Calculated properties

Crystal & Symmetry & System & Functional & Result \\
\hline
VMoW₂Te₈ & P3m1, trigonal & under biaxial strain of +1.5% in the (0001) plane, other dimensions fixed & PBEsol+DMFT & Sommerfeld coefficient 22.03 mJ/(mol K²) \\
AlRh₃Ca₂ & R3̄m, rhombohedral & - & DFT (r2SCAN) & energy above the convex hull 3 meV per atom; E_coh 4.66 eV/atom; density of states at the Fermi level 0.42 per eV per atom; unenhanced Sommerfeld coefficient γ 5.94 mJ/(mol K²); D_calc 6.49 g/cm^3 \\
Cu₆Pt₅Pd & P2/m, monoclinic & - & DFT (r2SCAN) & energy above the convex hull 25 meV per atom; E_coh 4.80 eV/atom; density of states at the Fermi level 0.71 per eV per atom; unenhanced Sommerfeld coefficient γ 20.0 mJ/(mol K²); D_calc 15.07 g/cm^3; SOC-corrected formation energy -0.138 eV/atom \\
Bi₂CuY & P4/nmm, tetragonal & - & r2SCAN+rVV10 & energy above the convex hull 77 meV per atom; E_coh 3.89 eV/atom; density of states at the Fermi level 0.29 per eV per atom; unenhanced Sommerfeld coefficient γ 2.76 mJ/(mol K²); D_calc 9.76 g/cm^3; SOC-corrected formation energy -0.468 eV/atom \\